Calculated properties

Formula, Space group, Method, Result
BeCdSn2P4, #82, PET-OMAD-S (machine-learned potential), lowest zone-center optical phonon frequency (negative if imaginary) 74.10 cm⁻¹; mean linear thermal expansivity at 300 K 4.372 ×10⁻⁶ K⁻¹; overall Grueneisen parameter (T = 300 K) 0.555; Cp at 300 K 173.76 J/(mol K); S(298.15 K) 226.24 J/(mol K)
Sr6MgAl2, #71, r2SCAN meta-GGA, ΔE_hull 45 meV atom⁻¹; atomisation energy per atom 2.28 eV/atom; electronic DOS g(EF) 0.59 per eV per atom; unrenormalised electronic heat capacity coefficient 12.60 mJ/(mol K²); density 2.69 g/cm3
Sr5Pd2Ag2, #64, r2SCAN meta-GGA, ΔE_hull 45 meV atom⁻¹; atomisation energy per atom 2.93 eV/atom; electronic DOS g(EF) 0.54 per eV per atom; unrenormalised electronic heat capacity coefficient 11.43 mJ/(mol K²); density 5.12 g/cm3
VMnAl, #156, r2SCAN meta-GGA, atomisation energy per atom 4.15 eV/atom; electronic DOS g(EF) 0.23 per eV per atom; unrenormalised electronic heat capacity coefficient 1.62 mJ/(mol K²); density 5.36 g/cm3
Ni4Pd4Pt, I4/mmm, r2SCAN meta-GGA, ΔE_hull 51 meV atom⁻¹; atomisation energy per atom 4.52 eV/atom; electronic DOS g(EF) 1.14 per eV per atom; unrenormalised electronic heat capacity coefficient 24.21 mJ/(mol K²); density 11.93 g/cm3; DFT+SOC formation energy 0.002 eV/atom
HfMnFeAl, #216, r2SCAN meta-GGA, ΔE_hull 100 meV atom⁻¹; atomisation energy per atom 4.69 eV/atom; electronic DOS g(EF) 0.29 per eV per atom; unrenormalised electronic heat capacity coefficient 2.76 mJ/(mol K²); density 8.81 g/cm3; DFT+SOC formation energy -0.229 eV/atom
Ni-alloyed CuSn (Ni site fraction 2/10 on the Cu sublattice), -, r2SCAN meta-GGA, relative formation volume -6.29 %; energy of formation ΔEf -0.1026 eV/atom; formation energy relative to competing phases -0.0065 eV/atom
Ti2Ag2CoCuAl2, #115, PBEsol+DMFT, Sommerfeld constant 17.176 mJ/(mol K²)